Calculated properties

PBEsol+DMFT run on rhombohedral molybdenum triboride (MoB3) in R3̄m, #166 finished: Sommerfeld coefficient = 1.168 mJ/(mol K²)